DFT results

[r2SCAN] Zr₃Ir₇Si₄ (C2/m, no. 12): convex hull distance ΔE_hull = 0.0 meV per atom, cohesive energy Ec = 7.16 eV atom⁻¹, DOS(EF) = 0.38 per eV per atom, bare Sommerfeld coefficient = 12.5 mJ/(mol K²), density ρ = 13.39 g/cm3, formation energy per atom including spin-orbit coupling = -1.032 eV atom⁻¹
[r2SCAN] Ta₃CP (Cmcm, no. 63): convex hull distance ΔE_hull = 74 meV per atom, cohesive energy Ec = 7.73 eV atom⁻¹, DOS(EF) = 0.48 per eV per atom, bare Sommerfeld coefficient = 5.60 mJ/(mol K²), density ρ = 14.01 g/cm3, formation energy per atom including spin-orbit coupling = -0.757 eV atom⁻¹
[r2SCAN] Mg₃RhAg₂ (P3̄m1, no. 164): convex hull distance ΔE_hull = 17 meV per atom, cohesive energy Ec = 3.03 eV atom⁻¹, DOS(EF) = 0.29 per eV per atom, bare Sommerfeld coefficient = 4.14 mJ/(mol K²), density ρ = 6.48 g/cm3
[r2SCAN] Ce₅N₄F (C2/m, no. 12): convex hull distance ΔE_hull = 8 meV per atom, cohesive energy Ec = 5.94 eV atom⁻¹, DOS(EF) = 0.54 per eV per atom, bare Sommerfeld coefficient = 12.7 mJ/(mol K²), density ρ = 7.77 g/cm3
[r2SCAN] Ba₃CuGa₃ (C2/m, no. 12): convex hull distance ΔE_hull = 88 meV per atom, cohesive energy Ec = 2.98 eV atom⁻¹, DOS(EF) = 0.57 per eV per atom, bare Sommerfeld coefficient = 9.45 mJ/(mol K²), density ρ = 5.23 g/cm3
[r2SCAN] Sr2CuAu4Al3 (P-4m2): convex hull distance ΔE_hull = 63 meV per atom, cohesive energy Ec = 3.80 eV atom⁻¹, DOS(EF) = 0.47 per eV per atom, bare Sommerfeld coefficient = 11.2 mJ/(mol K²), density ρ = 8.74 g/cm3, formation energy per atom including spin-orbit coupling = -0.623 eV atom⁻¹
[r2SCAN] HfTiFe2 (Cmcm): convex hull distance ΔE_hull = 71 meV per atom, cohesive energy Ec = 5.23 eV atom⁻¹, DOS(EF) = 0.18 per eV per atom, bare Sommerfeld coefficient = 1.72 mJ/(mol K²), density ρ = 10.03 g/cm3, formation energy per atom including spin-orbit coupling = -0.147 eV atom⁻¹
[r2SCAN] CaPdZnGe₂ (I4̄m2, no. 119): convex hull distance ΔE_hull = 0.0 meV per atom, cohesive energy Ec = 3.67 eV atom⁻¹, DOS(EF) = 0.29 per eV per atom, bare Sommerfeld coefficient = 3.35 mJ/(mol K²), density ρ = 6.38 g/cm3